At the DFT-PBEsol level, Mg2Zn3S4Se [R3m] shows a volume of the conventional unit cell (hexagonal axes) of 634.6 Å³ and a number of atoms in the cell of 30.
At the DFT-r2SCAN level, ZrCuIn [F-43m] shows a volume of the conventional unit cell (Z = 4) of 238.4 Å³.
According to r²SCAN+D4, LaS5 [Cmcm] has a unit cell volume of 591.8 Å³ and a number of formula units Z of 4.
According to r²SCAN+rVV10, Te2Se [P31] has a cell volume (Z = 3) of 287.6 Å³ and a volume per atom of 31.96 Å³.
At the DFT-PBEsol level, Hg3MgTe4 [R3m] shows a unit-cell volume (hexagonal axes) of 823.5 Å³ and a number of formula units Z of 3.
According to HSE06+D3, ScHIBr [Cmc21] has a cell volume of 327.2 Å³ and a number of atoms in the cell of 16.
According to PET-OMat-S (machine-learned potential), Bi2InGaO6 [P-6m2] has a cell volume of 148.5 Å³ and a number of atoms in the cell of 10.
According to r²SCAN+rVV10, PbSe [Cmcm] has a unit cell volume (8 atoms) of 227.4 Å³.
At the DFT-r2SCAN level, Nb11WB12 [Imm2] shows a cell volume of 542.9 Å³, a number of atoms in the cell of 48 and a volume per atom of 11.31 Å³.
According to GFN1-xTB (tight binding), MgZnGa4O8 [F-43m] has a volume of the conventional unit cell of 634.5 Å³ and a number of atoms in the cell of 56.
According to DFT-PBEsol, KNa2POS3 [Cm] has a unit cell volume (Z = 2) of 347.3 Å³.
At the DFT-r2SCAN level, HfZrSi2O8 [I-4m2] shows a unit cell volume (24 atoms) of 260.6 Å³.